DFT-r2SCAN predicts that FrZnGaF₆ [Imma] has a hole eff. mass (a direction) of 1.0 m0, a hole mass parallel to the c-axis of 4.6 m0 and a b-axis hole effective mass of 5.8 m0.

DFT-r2SCAN gives BaPt₄As₆ [C2/c] a b-axis hole effective mass of 0.36 m0, an effective mass of holes at an angle of 23° to [101̄] of 0.37 m0 and an effective mass of holes at an angle of 4° to [101] of 0.55 m0.

DFT-r2SCAN gives AcMnO₂S [Cmcm] a hole mass parallel to the c-axis of 1.8 m0, a b-axis hole effective mass of 3.0 m0 and a hole eff. mass (a direction) of 12 m0.

r2SCAN+U+rVV10 predicts that Tl₂Co₃Cl₈ [C2/m] has a m_h at 12° to [100] of 0.76 m0, a b-axis hole effective mass of 3.5 m0 and a m_h* (12° from c*) of 3.8 m0.

r2SCAN+rVV10 predicts that Pb₂AuI₇ [P1̄] has a m_h* (12° from c) of 0.68 m0, a hole mass 5° off the (010) normal of 1.7 m0 and a m_h at 17° to [100] of 3.7 m0.

r2SCAN+rVV10 gives Cs₂LaYSe₄ [P3̄m1] an in-plane (ab) hole effective mass of 0.85 m0 and a hole mass parallel to the c-axis of 10 m0.

r2SCAN+rVV10 predicts that Pb₂US₄I [C2/m] has a b-axis hole effective mass of 0.58 m0, a m_h* (9° from a*) of 0.65 m0 and a m_h* (9° from c) of 3.0 m0.

r2SCAN+rVV10 gives RbPrSiTe4 [P21/m] a b-axis hole effective mass of 0.24 m0, a m_h at 7° to [100] of 2.4 m0 and a m_h* (7° from c*) of 2.5 m0.

r2SCAN+U+rVV10 gives Cs₃VBr₇ [P4/mbm] an in-plane (ab) hole effective mass of 5.5 m0 and a hole mass parallel to the c-axis of 2.9 m0.

DFT-r2SCAN predicts that YSc5N6 [C2/m] has a m_h at 34° to [100] of 0.43 m0, a m_h* (34° from c*) of 0.47 m0 and a b-axis hole effective mass of 0.48 m0.

DFT-r2SCAN predicts that Sr₆Pt(CN₂)₂N₃ [P2₁2₁2] has a hole mass parallel to the c-axis of 7.3 m0 and a b-axis hole effective mass of 9.1 m0.

r2SCAN+U gives MgZnNiMnTi₄O₁₂ [P1] a m_h at 18° to [100] of 13 m0 and a m_h* (18° from c) of 28 m0.

r2SCAN+rVV10 predicts that Ba₄BiPBr₂ [P2/m] has a b-axis hole effective mass of 0.37 m0 and an effective mass of holes in the [101] direction of 2.3 m0.

r2SCAN+U gives NaAgMn₂Cl₆ [R3] an in-plane (ab) hole effective mass of 5.7 m0 and a hole mass parallel to the c-axis of 6.3 m0.

r2SCAN+rVV10 predicts that Rb₂K₂CdAs₂ [R3̄m] has an in-plane (ab) hole effective mass of 2.3 m0 and a hole mass parallel to the c-axis of 3.8 m0.

r2SCAN+rVV10 gives C₁₀H₁₀AgF₆N₄PS [P2₁2₁2] a b-axis hole effective mass of 7.8 m0, a hole eff. mass (a direction) of 12 m0 and a hole mass parallel to the c-axis of 45 m0.